DFT results

Calculations on hexagonal La2O2Se (P63/mmc, #194) with r2SCAN shifted to the HSE06 gap yield a refractive index n (λ → ∞) of 2.23, an optical permittivity ε_opt of 4.97, an optical constant n at 589 nm of 2.31, a static electronic birefringence of 0.062, a birefringence at 589 nm of 0.067 and an Abbe number of 21.